Computed values

Within DFT (PBEsol), Ga₆InP₄Sb₃ in No. 8 is found to have a cell volume of 674.2 Å³ and a number of formula units Z of 2.

MnSc2AlO6 in P-6m2 was studied in DFT (r2SCAN), where its unit cell volume (Z = 1) equals 106.8 Å³.